HSE06 + SOC gives p-type conduction in WCaSr<sub>2</sub>O<sub>6</sub> in No. 87 a Seebeck coefficient S at T = 600 K and doping concentration 1e+18 cm⁻³ of 864 μV K⁻¹, a Seebeck coefficient S at T = 600 K and doping concentration 1e+19 cm⁻³ of 666 μV K⁻¹, a Seebeck coefficient S at T = 600 K and doping concentration 1e+20 cm⁻³ of 467 μV K⁻¹ and a Seebeck coefficient S at T = 600 K and doping concentration 1e+21 cm⁻³ of 269 μV K⁻¹.

HSE06 + SOC gives holes in Rb3(CO3)F in R-3c (remark: The holes are so heavy that they may hop rather than move in bands, which the calculation assumes) a Seebeck coefficient S at T = 600 K and doping concentration 1e+18 cm⁻³ of 769 μV K⁻¹, a Seebeck coefficient S at T = 600 K and doping concentration 1e+19 cm⁻³ of 570 μV K⁻¹, a Seebeck coefficient S at T = 600 K and doping concentration 1e+20 cm⁻³ of 372 μV K⁻¹ and a Seebeck coefficient S at T = 600 K and doping concentration 1e+21 cm⁻³ of 170 μV K⁻¹.

HSE06 + SOC predicts that conduction electrons in GaTe in No. 166 has a Seebeck coefficient S at T = 600 K and doping concentration 1e+18 cm⁻³ of -508 μV K⁻¹, a Seebeck coefficient S at T = 600 K and doping concentration 1e+19 cm⁻³ of -313 μV K⁻¹ and a Seebeck coefficient S at T = 600 K and doping concentration 1e+20 cm⁻³ of -136 μV K⁻¹.

r2SCAN + SOC gives conduction electrons in Ga<sub>2</sub>Rh<sub>2</sub>Sr in No. 70 (remark: The undoped crystal's own electrons and holes change the coefficient by 10 μV/K or more up to 10¹⁹ per cm³ at 300 K, up to 10²⁰ at 600 K and up to 10²¹ at 900 K, and the second set's often at heavier doping and lower temperature too. Those values hang on the gap, and on giving electrons and holes the same relaxation time. HSE06 gives these bands a gap of 0.05 eV) a Seebeck coefficient S at T = 600 K and doping concentration 1e+18 cm⁻³ of -40 μV K⁻¹, a Seebeck coefficient S at T = 600 K and doping concentration 1e+19 cm⁻³ of -58 μV K⁻¹, a Seebeck coefficient S at T = 600 K and doping concentration 1e+20 cm⁻³ of -174 μV K⁻¹ and a Seebeck coefficient S at T = 600 K and doping concentration 1e+21 cm⁻³ of -133 μV K⁻¹.

HSE06 + SOC predicts that conduction electrons in PdCs<sub>2</sub>C<sub>2</sub> in No. 164 has a Seebeck coefficient S at T = 600 K and doping concentration 1e+18 cm⁻³ of -677 μV K⁻¹, a Seebeck coefficient S at T = 600 K and doping concentration 1e+19 cm⁻³ of -480 μV K⁻¹, a Seebeck coefficient S at T = 600 K and doping concentration 1e+20 cm⁻³ of -287 μV K⁻¹ and a Seebeck coefficient S at T = 600 K and doping concentration 1e+21 cm⁻³ of -115 μV K⁻¹.

r2SCAN + SOC gives p-type conduction in chalcopyrite GaLiTe<sub>2</sub> a Seebeck coefficient S at T = 600 K and doping concentration 1e+18 cm⁻³ of 554 μV K⁻¹, a Seebeck coefficient S at T = 600 K and doping concentration 1e+19 cm⁻³ of 361 μV K⁻¹, a Seebeck coefficient S at T = 600 K and doping concentration 1e+20 cm⁻³ of 197 μV K⁻¹ and a Seebeck coefficient S at T = 600 K and doping concentration 1e+21 cm⁻³ of 78 μV K⁻¹.